Y6RhPt5 (space group Immm) | DFT-r2SCAN | states at Fermi level with spin-orbit coupling 0.42 per eV per atom | cohesive energy with spin-orbit coupling 5.80 eV/atom